Simulation summary

With r2SCAN+rVV10 shifted to the HSE06 gap, we obtain for Ag2HgGeTe3S (space group Cm) a n(589 nm) at 3° from the a axis of 3.12, a refractive index n for 589 nm light polarised almost normal to the a–b plane of 3.71 and a n_b(589 nm) of 3.67.
Calculations on RbCoIrCl6 (space group C2) with r2SCAN+U+rVV10 shifted to the HSE06 gap yield a refractive index along the c axis at 589 nm of 1.82, an index of refraction for a-polarized light (589 nm) of 1.87 and a n_b(589 nm) of 1.88.
Calculations on Cs2I4O11 (space group P2_1/c) with r2SCAN shifted to the HSE06 gap yield a n_b(589 nm) of 1.95, a refractive index at 589 nm at 22° to the c axis of 1.96 and a n(589 nm) at 54° from the a axis of 2.00.
Calculations on LaCeS2F2 (space group P4mm) with r2SCAN shifted to the HSE06 gap yield an ordinary refractive index at 589 nm of 2.37 and a refractive index along the c axis at 589 nm of 2.14.
Calculations on Ca2CuRuO6 (space group P21/c) with r2SCAN shifted to the HSE06 gap yield a n_b(589 nm) of 2.53, a refractive index at 589 nm at 16° to the c axis of 2.71 and a n(589 nm) at 19° from the a axis of 2.89.
Calculations on NdSmO2Cl2 (space group P4mm) with r2SCAN shifted to the HSE06 gap yield an ordinary refractive index at 589 nm of 2.03 and a refractive index along the c axis at 589 nm of 1.99.
Calculations on CuIrSiS4 (space group Imma) with r2SCAN shifted to the HSE06 gap yield an index of refraction for a-polarized light (589 nm) of 3.47, a n_b(589 nm) of 3.45 and a refractive index along the c axis at 589 nm of 3.42.
Calculations on CaAu2SiTe4 (space group I222) with r2SCAN+rVV10 shifted to the HSE06 gap yield an index of refraction for a-polarized light (589 nm) of 3.86, a n_b(589 nm) of 3.14 and a refractive index along the c axis at 589 nm of 3.64.